{"compound": "Mo/AlP(110) Schottky junction", "method": "r²SCAN with HSE06 band edges", "remark": "this method failed a lab check: a barrier's change between two contacts on one III–V crystal; this method failed a lab check: a barrier's change between two nitrides or other such compounds on Si or Ge", "electron barrier [eV]": 0.55, "hole barrier [eV]": 1.71}
{"compound": "film of cubic Pd3Sn(100) on tetragonal BaTiO3(100)", "method": "r²SCAN+rVV10 with HSE06 band edges", "remark": "this method failed a lab check: a barrier's change between two metals on one substrate", "electron barrier [eV]": 0.596, "hole barrier [eV]": 2.69}
{"compound": "film of fcc Ac(110) on tetragonal ZnSiAs2(110)", "method": "r²SCAN+rVV10 with HSE06 band edges", "remark": "this method failed a lab check: a barrier's change between two metals on one substrate", "electron barrier [eV]": 0.76, "hole barrier [eV]": 0.94}
{"compound": "I4/mmm ZrH2(101) on P-3m1 Ba5Ta4O15(0001)", "method": "r²SCAN+rVV10 with HSE06 band edges", "remark": "this method failed a lab check: a barrier's change between two metals on one substrate", "electron barrier [eV]": 0.935, "hole barrier [eV]": 3.41}
{"compound": "RuB2 on SiGe(001)", "method": "r²SCAN with HSE06 band edges", "remark": "this method failed its lab check", "electron barrier [eV]": 0.66, "hole barrier [eV]": 0.38}
{"compound": "film of orthorhombic Cr3C2(001) on orthorhombic Ag2O3(010)", "method": "r²SCAN+rVV10 with HSE06 band edges", "remark": "this method failed a lab check: a barrier's change between two metals on one substrate", "electron barrier [eV]": 0.35, "hole barrier [eV]": 1.35}
{"compound": "film of rhombohedral Sb(01-15) on rhombohedral GaF3(0001)", "method": "r²SCAN+rVV10 with HSE06 band edges", "remark": "this method failed a lab check: a barrier's change between two metals on one substrate", "electron barrier [eV]": 1.93, "hole barrier [eV]": 5.83}
{"compound": "Rh(111)/zabuyelite-structured Li2CO3(001) interface", "method": "r²SCAN+rVV10 with HSE06 band edges", "electron barrier [eV]": 4.16}